First-principles data

With r²SCAN, we obtain for Pd6In2Bi (space group P-62m) a ρλ along the worst axis of 15.7 ×10⁻¹⁶ Ω m².
With r²SCAN, we obtain for YCo3Cu2 (space group P6/mmm) a ρλ along the worst axis of 19.6 ×10⁻¹⁶ Ω m².
Calculations on monoclinic MgPdPt₄ (space group No. 11) with r²SCAN yield a ρλ along the worst axis of 13.5 ×10⁻¹⁶ Ω m².
Calculations on monoclinic MnUSe₄ (space group No. 10) with r2SCAN+rVV10 yield a ρλ along the worst axis of 183 ×10⁻¹⁶ Ω m² and a transport spin polarisation of 100 %.
With r²SCAN, we obtain for tetragonal NiRh₅Zn₂B₂ (space group No. 127) a ρλ along the worst axis of 33.3 ×10⁻¹⁶ Ω m² and a transport spin polarisation of 17 %.
Calculations on monoclinic ScHf₂Te₄ (space group No. 12) with r2SCAN+rVV10 yield a ρλ along the worst axis of 84.1 ×10⁻¹⁶ Ω m².
Calculations on La5Pd5Zn2 (space group C2/m) with r²SCAN yield a ρλ along the worst axis of 38.5 ×10⁻¹⁶ Ω m².
With r²SCAN, we obtain for tetragonal YAg₂Zn₄ (space group No. 139) a ρλ along the worst axis of 15.9 ×10⁻¹⁶ Ω m².
With r²SCAN, we obtain for tetragonal GdCo₄B₄ (space group No. 137) a ρλ along the worst axis of 24.4 ×10⁻¹⁶ Ω m² and a transport spin polarisation of 52 %.
With r²SCAN, we obtain for orthorhombic Nb₄Al (space group No. 69) a ρλ along the worst axis of 18.9 ×10⁻¹⁶ Ω m².
Calculations on trigonal Hf₆N (space group No. 162) with r²SCAN yield a ρλ along the worst axis of 30.4 ×10⁻¹⁶ Ω m².
Calculations on monoclinic Zr₄Pt₂In₅ (space group No. 10) with r²SCAN yield a ρλ along the worst axis of 39.3 ×10⁻¹⁶ Ω m².
With r²SCAN, we obtain for tetragonal Sc₅PdAl₄ (space group No. 123) a ρλ along the worst axis of 38.3 ×10⁻¹⁶ Ω m².
With r²SCAN, we obtain for Ag7SeS3 (space group Cm) a ρλ along the worst axis of 161 ×10⁻¹⁶ Ω m².
With r²SCAN, we obtain for hexagonal BaCu₂Ga (space group No. 194) a ρλ along the worst axis of 55.9 ×10⁻¹⁶ Ω m².
Calculations on SrRhGeN (space group P4/nmm) with r²SCAN yield a ρλ along the worst axis of 124 ×10⁻¹⁶ Ω m².
Calculations on orthorhombic Ce₂YN₃ (space group No. 71) with r²SCAN yield a ρλ along the worst axis of 22.0 ×10⁻¹⁶ Ω m² and a transport spin polarisation of -46 %.
With r²SCAN, we obtain for Ag6ZnF12 (space group R-3) a ρλ along the worst axis of 113 ×10⁻¹⁶ Ω m² and a transport spin polarisation of -100 %.
Calculations on tetragonal YRhPt₂ (space group No. 123) with r²SCAN yield a ρλ along the worst axis of 8.15 ×10⁻¹⁶ Ω m².
With r²SCAN, we obtain for tetragonal KEuFe₄P₄ (space group No. 123) a ρλ along the worst axis of 97.1 ×10⁻¹⁶ Ω m².
With r²SCAN, we obtain for orthorhombic NdCuGe₂ (space group No. 63) a ρλ along the worst axis of 40.6 ×10⁻¹⁶ Ω m².
With r2SCAN+rVV10, we obtain for monoclinic La₃PdN (space group No. 10) a ρλ along the worst axis of 70.8 ×10⁻¹⁶ Ω m² and a transport spin polarisation of 4 %.
Calculations on hexagonal Sc₃As₂Te (space group No. 194) with r²SCAN yield a ρλ along the worst axis of 584 ×10⁻¹⁶ Ω m².
Calculations on tetragonal Zr₅BN₄ (space group No. 87) with r²SCAN yield a ρλ along the worst axis of 14.9 ×10⁻¹⁶ Ω m².
Calculations on Sc4CuS2 (space group Cmcm) with r²SCAN yield a ρλ along the worst axis of 47.8 ×10⁻¹⁶ Ω m².
Calculations on monoclinic Ti₂GaSi (space group No. 11) with r²SCAN yield a ρλ along the worst axis of 29.0 ×10⁻¹⁶ Ω m².
Calculations on monoclinic RhPd₂Pt₆ (space group No. 12) with r²SCAN yield a ρλ along the worst axis of 6.36 ×10⁻¹⁶ Ω m².
With r²SCAN, we obtain for orthorhombic BaAl₂Si₂ (space group No. 63) a ρλ along the worst axis of 77.3 ×10⁻¹⁶ Ω m².
With r²SCAN, we obtain for orthorhombic Ba₃Pd₂Ga₂ (space group No. 71) a ρλ along the worst axis of 50.7 ×10⁻¹⁶ Ω m².
With r2SCAN+rVV10, we obtain for monoclinic Ag₂ReCl₇ (space group No. 15) a ρλ along the worst axis of 227 ×10⁻¹⁶ Ω m² and a transport spin polarisation of 100 %.
With r²SCAN, we obtain for monoclinic Sr₂Pd₆GaGe (space group No. 12) a ρλ along the worst axis of 29.1 ×10⁻¹⁶ Ω m².
With r²SCAN, we obtain for orthorhombic MgGaAl₄ (space group No. 65) a ρλ along the worst axis of 8.15 ×10⁻¹⁶ Ω m².